Computed values

NaMnSb [P4/nmm] was studied in DFT-r2SCAN, where its isochoric heat capacity (50 K) equals 28.5 J/(mol K), its isochoric heat capacity (100 K) equals 55.2 J/(mol K), its isochoric heat capacity (200 K) equals 69.0 J/(mol K), its isochoric heat capacity (298 K) equals 72.0 J/(mol K), its isochoric heat capacity (600 K) equals 74.1 J/(mol K) and its isochoric heat capacity (1000 K) equals 74.7 J/(mol K).

Within DFT-r2SCAN, spinel magnesium scandium sulfide (MgSc2S4) is found to have an isochoric heat capacity (50 K) of 25.2 J/(mol K), an isochoric heat capacity (100 K) of 79.1 J/(mol K), an isochoric heat capacity (200 K) of 137.2 J/(mol K), an isochoric heat capacity (298 K) of 155.4 J/(mol K), an isochoric heat capacity (600 K) of 169.4 J/(mol K) and an isochoric heat capacity (1000 K) of 172.9 J/(mol K).

Within DFT-r2SCAN, RbSF5 [Pnma] is found to have an isochoric heat capacity (50 K) of 52.5 J/(mol K), an isochoric heat capacity (100 K) of 81.9 J/(mol K), an isochoric heat capacity (200 K) of 121.8 J/(mol K), an isochoric heat capacity (298 K) of 143.5 J/(mol K), an isochoric heat capacity (600 K) of 165.2 J/(mol K) and an isochoric heat capacity (1000 K) of 170.8 J/(mol K).

Within DFT-r2SCAN, B20 PtAl [P213] is found to have an isochoric heat capacity (50 K) of 13.6 J/(mol K), an isochoric heat capacity (100 K) of 27.6 J/(mol K), an isochoric heat capacity (200 K) of 41.0 J/(mol K), an isochoric heat capacity (298 K) of 45.4 J/(mol K), an isochoric heat capacity (600 K) of 48.6 J/(mol K) and an isochoric heat capacity (1000 K) of 49.4 J/(mol K).